Simulation summary

DFT (r2SCAN) predicts that La3FeSn (#221) has a mean Bader atomic volume of lanthanum of 25.6 Å³, a mean Bader atomic volume of iron of 18.0 Å³ and a mean Bader atomic volume of tin of 48.3 Å³.

DFT (r2SCAN) predicts that Ag2TiI6O18 (R-3) has a modulus of rigidity (G) of 16.6 GPa, a tensile modulus of 43.1 GPa, a Poisson's ratio σ of 0.30, a crystal density of 5.58 g/cm3, a bulk modulus (K) of 34.7 GPa and a universal anisotropy of 4.4.